Calculated properties

compound & space group & method & calculated widest band gap in the vicinity of the Fermi level [eV] & calculated energy gap between occupied and unoccupied states [eV] \\
\hline
triclinic GaPb11S2Te10 & P1 & HSE & 0.312 & 0.000 \\